DFT results

DFT (r2SCAN) run on Ba4Sm2Cu2O9 (P-4n2, no. 118) finished: electron effective mass mn* (density of states) = 9.1 m₀, effective density of states in the conduction band at 300 K = 6.8e+20 cm^-3, E(next same-spin CB) − E(lowest CB) = 0.00 eV, effective mass (holes) = 1.1 m₀, effective hole mass for density of states calculations = 5.7 m₀, effective density of states in the valence band at 300 K = 3.4e+20 cm^-3
DFT (r2SCAN) run on PdInSn3 (C2/m), 119Sn Mössbauer spectrum finished: average isomer shift relative to CaSnO3 or SnO2 = 2.54 mm/s
DFT (r2SCAN) run on Zr3Al3Si2 (P-62m, no. 189) finished: electric field gradient Vzz at Zr = 3.66 ×10²¹ V/m², ηQ(Zr) = 0.28, magnitude of the Zr quadrupole coupling constant = 15.6 MHz, highest NQR transition frequency for Zr = 4.61 MHz, electric field gradient Vzz at Al = 1.38 ×10²¹ V/m², ηQ(Al) = 0.23
r²SCAN with HSE06 band edges run on high-temperature BaGeO3, K-for-Ba substitution (K_Ba), at the chemical potential limit most favorable to the defect finished: energy of defect formation with the Fermi level at the gap centre = 0.45 eV
r²SCAN+rVV10 run on Ba3In2O6 (001) (I4/mmm) covered by Ge (110) (Fd-3m), coincidence cell 2 finished: separation work = 0.686 J/m², shortest interatomic distance across the interface = 1.89 angstrom
hybrid DFT (HSE06) run on Li2MgSi (P-43m), Cu on Mg's site, site 3c at 0 0.5 0.5 finished: (0/−1) defect level above the top of the valence band = 0.00 eV, (0/−1) defect level below the bottom of the conduction band = 0.49 eV
r²SCAN+rVV10 run on antifluorite Rb2S (Fm-3m) finished: 1D u_rms(Rb) at 0 K = 0.056 angstrom, 1D u_rms(S) at 0 K = 0.064 angstrom
DFT (r2SCAN) run on Cm4NiRh3 (Pmm2, no. 25) finished: electric field gradient Vzz at Ni = 3.47 ×10²¹ V/m², ηQ(Ni) = 0.12, magnitude of the Ni quadrupole coupling constant = 13.6 MHz, highest NQR transition frequency for Ni = 6.81 MHz
r²SCAN+rVV10 run on SrCa3Br8 (R-3m, no. 166) finished: electric field gradient Vzz at Sr = 2.87 ×10²¹ V/m², ηQ(Sr) = 0.00, magnitude of the Sr quadrupole coupling constant = 21.1 MHz, highest NQR transition frequency for Sr = 3.52 MHz, electric field gradient Vzz at Ca = 1.05 ×10²¹ V/m², ηQ(Ca) = 0.27
DFT (r2SCAN) run on SrCaTc2O8 (I-4) finished: Bader volume averaged over Sr sites = 15.8 Å³, Bader volume averaged over Ca sites = 12.0 Å³, Bader volume averaged over Tc sites = 10.8 Å³, Bader volume averaged over O sites = 14.5 Å³
DFT (r2SCAN) run on C15 TaCo2 (Fd-3m), at 300 K (remark: metallic, and in good metals electrons carry most of the heat; the lattice part leaves out scattering by electrons, so may be too high) finished: lattice contribution to the thermal conductivity = 15 W/(m K), monoisotopic lattice thermal conductivity = 15 W/(m K), lattice thermal conductivity of a polycrystal with 100 nm grains = 11 W/(m K), lattice contribution to the thermal diffusivity = 5.2 mm²/s, ρc_v = 3.00 MJ/(m³ K), heat-capacity-weighted anharmonic phonon linewidth as a percentage of frequency = 0.49
DFT (r2SCAN) run on K3HoSi3O9 (Pmn21, no. 31) finished: average net Bader charge per K atom = 0.87 e, average net Bader charge per Ho atom = 2.27 e, average net Bader charge per Si atom = 3.31 e, average net Bader charge per O atom = -1.65 e
DFT (r2SCAN) run on Sr4Zr4O11 (Pm, no. 6) finished: E_f = -3.41 eV/atom
DFT (r2SCAN) run on Ta3Be2 (P4/mbm, no. 127) finished: imaginary part of the dielectric constant due to interband transitions at 3 eV = 13, imaginary part of the dielectric constant due to interband transitions at 5 eV = 11
r²SCAN+rVV10 run on amorphous Ta59La41 oxide (remark: a learned potential made the glass) finished: mass density (ρ) = 7.34 g/cc
DFT (r2SCAN) run on Hf5TiN6 (P-6m2, no. 187), Zr-for-Hf substitution (Zr_Hf) (site 3 of 3), substituted fraction x = 1/20 finished: density of states within about 0.4 eV of the Fermi energy = 0.245 states/eV per atom
DFT (r2SCAN) run on Zn8Al (I4/mmm, no. 139) finished: electric field gradient Vzz at Al = -2.78 ×10²¹ V/m², ηQ(Al) = 0.00, magnitude of the Al quadrupole coupling constant = 9.87 MHz, highest NQR transition frequency for Al = 2.96 MHz
r²SCAN+U run on Sr2BiNiO6 (P21/c, no. 14) finished: Pugh's ductility index (B/G) = 2.20, longitudinal wave speed cL = 5.36 km s⁻¹, shear-wave speed cs = 2.85 km s⁻¹, average sound velocity = 3.19 km s⁻¹, Debye temperature θD = 404 K, minimum lattice thermal conductivity κ_min = 1.1 W/(m K)
r²SCAN+U run on ZnFe5O8 (I-4m2, no. 119) finished: magnetization M = 1.14 μB per atom [lab value: Zn0.5Fe2.5O4 (alloy, spinel, Fd-3m): saturation moment per atom 0.829 μB]
r²SCAN+rVV10 run on TiRuTeO7 (P21/c, no. 14) finished: calculated density = 5.97 g/cc, signed distance to the hull of all other phases (positive above) = 1 meV atom⁻¹, E_coh per atom = 5.19 eV/atom
BEEF-vdW run on Pd2Au16In9 (Cm, no. 8), pair in the far arrangement finished: density of states within about 0.4 eV of the Fermi energy = 0.327 states/eV per atom
DFT (r2SCAN) run on HfRhGa4 (Cmcm, no. 63) finished: density of states at the Fermi energy = 0.28 per eV per atom
r²SCAN+rVV10 with HSE06 band edges run on MoSSe on SnS2 (remark: this method failed a lab check: barrier for holes) finished: barrier height for holes going from SnS2 to MoSSe = -1.762 eV
r²SCAN+rVV10 run on CsAgAsSe3 (C2/m) finished: arsenic 4p occupation number per atom = 2.9, selenium 4p occupation number per atom = 4.6, normalized first moment of the occupied Se 4p projected density of states about the VBM = -1.91 eV